Calculated properties

AgBrCl [Cm]
functional: r2SCAN+D3(BJ)
mean spacing of the layers: 5.743 Å